{"formula": "strontium stannate (SrSnO₃)", "sg": "C2/c", "xc": "DFT-r2SCAN", "remark": "elastically unstable", "elastic constant (C44) [GPa]": 51.9, "elastic constant (C55) [GPa]": 44.7, "elastic constant (C66) [GPa]": -17.3, "elastic constant (C15) [GPa]": -8.6, "elastic constant (C25) [GPa]": -15.5, "elastic constant (C35) [GPa]": 7.5}
{"formula": "Sr₂RuSbO₆", "sg": "P2₁/c", "xc": "DFT-r2SCAN", "elastic constant (C44) [GPa]": 67.8, "elastic constant (C55) [GPa]": 64.5, "elastic constant (C66) [GPa]": 45.8, "elastic constant (C15) [GPa]": 7.6, "elastic constant (C25) [GPa]": -10.2, "elastic constant (C35) [GPa]": 6.8}
{"formula": "Y₅ZrRh₆", "sg": "Immm", "xc": "DFT-r2SCAN", "elastic constant (C44) [GPa]": 37.6, "elastic constant (C55) [GPa]": 28.4, "elastic constant (C66) [GPa]": 38.2}
{"formula": "CaPdPb", "sg": "P-62m", "xc": "DFT-r2SCAN", "elastic constant (C11) [GPa]": 111, "elastic constant (C12) [GPa]": 47.7, "elastic constant (C13) [GPa]": 55.7, "elastic constant (C33) [GPa]": 65.0, "elastic constant (C44) [GPa]": 35.3}
{"formula": "TlThF₅", "sg": "P2₁/c", "xc": "DFT-r2SCAN", "elastic constant (C44) [GPa]": 24.7, "elastic constant (C55) [GPa]": 31.3, "elastic constant (C66) [GPa]": 12.1, "elastic constant (C15) [GPa]": -12.1, "elastic constant (C25) [GPa]": -4.6, "elastic constant (C35) [GPa]": -22.2}
{"formula": "Al₉Si₂O₁₆(BO₃)", "sg": "Cm", "xc": "DFT-r2SCAN", "elastic constant (C11) [GPa]": 249, "elastic constant (C12) [GPa]": 119, "elastic constant (C13) [GPa]": 106, "elastic constant (C22) [GPa]": 381, "elastic constant (C23) [GPa]": 138, "elastic constant (C33) [GPa]": 244}
{"formula": "Ca₂BiGaO₆", "sg": "P2₁/c", "xc": "DFT-r2SCAN", "elastic constant (C11) [GPa]": 242, "elastic constant (C12) [GPa]": 109, "elastic constant (C13) [GPa]": 100, "elastic constant (C22) [GPa]": 266, "elastic constant (C23) [GPa]": 104, "elastic constant (C33) [GPa]": 244}
{"formula": "orthorhombic lanthanum dititanate", "sg": "Cmc2₁", "xc": "DFT-r2SCAN", "elastic constant (C44) [GPa]": 46.7, "elastic constant (C55) [GPa]": 120, "elastic constant (C66) [GPa]": 75.3}
{"formula": "cotunnite-type barium bromide chloride", "xc": "r2SCAN+rVV10", "elastic constant (C11) [GPa]": 33.6, "elastic constant (C12) [GPa]": 16.7, "elastic constant (C13) [GPa]": 12.1, "elastic constant (C22) [GPa]": 35.7, "elastic constant (C23) [GPa]": 14.3, "elastic constant (C33) [GPa]": 39.6}
{"formula": "Sr₂Y₂Si₂O", "sg": "I4/mmm", "xc": "DFT-r2SCAN", "elastic constant (C11) [GPa]": 140, "elastic constant (C12) [GPa]": 42.5, "elastic constant (C13) [GPa]": 24.9, "elastic constant (C33) [GPa]": 96.5, "elastic constant (C44) [GPa]": 35.4, "elastic constant (C66) [GPa]": 62.4}
{"formula": "Na2SrP4O12", "sg": "P4/nbm", "xc": "DFT-r2SCAN", "elastic constant (C11) [GPa]": 119, "elastic constant (C12) [GPa]": 42.7, "elastic constant (C13) [GPa]": 37.5, "elastic constant (C33) [GPa]": 92.0, "elastic constant (C44) [GPa]": 38.4, "elastic constant (C66) [GPa]": 50.3}
{"formula": "W₆AlSi", "sg": "Pm3̄", "xc": "DFT-r2SCAN", "elastic constant (C11) [GPa]": 564, "elastic constant (C12) [GPa]": 142, "elastic constant (C44) [GPa]": 130}
{"formula": "Ba3Al2P4", "sg": "C2/c", "xc": "r2SCAN+rVV10", "elastic constant (C46) [GPa]": -1.5}
{"formula": "LaCoS3", "sg": "Pnma", "xc": "DFT-r2SCAN", "elastic constant (C11) [GPa]": 137, "elastic constant (C12) [GPa]": 58.1, "elastic constant (C13) [GPa]": 83.6, "elastic constant (C22) [GPa]": 203, "elastic constant (C23) [GPa]": 58.3, "elastic constant (C33) [GPa]": 143}
{"formula": "Y6Co2Zn", "sg": "Immm", "xc": "DFT-r2SCAN", "elastic constant (C11) [GPa]": 85.2, "elastic constant (C12) [GPa]": 36.1, "elastic constant (C13) [GPa]": 39.6, "elastic constant (C22) [GPa]": 79.8, "elastic constant (C23) [GPa]": 33.5, "elastic constant (C33) [GPa]": 90.8}
{"formula": "Ca₃Co₄Ge₄", "sg": "I4̄3m", "xc": "DFT-r2SCAN", "elastic constant (C11) [GPa]": 156, "elastic constant (C12) [GPa]": 44.9, "elastic constant (C44) [GPa]": 42.9}